Compound & Space group & Functional & Result \\
\hline
Cu5Te2Se2 & No. 12 & r2SCAN meta-GGA & distance to the convex hull 68 meV atom⁻¹; E_coh 3.31 eV per atom; density of states at the Fermi level 0.64 per eV per atom; bare Sommerfeld coefficient 13.59 mJ/(mol K²); density 6.64 g/cm3; DFT+SOC formation energy -0.078 eV per atom \\
CaPd4Zn2 & Fmmm & r2SCAN meta-GGA & distance to the convex hull 98 meV atom⁻¹; E_coh 3.61 eV per atom; density of states at the Fermi level 0.27 per eV per atom; bare Sommerfeld coefficient 4.34 mJ/(mol K²); density 8.55 g/cm3 \\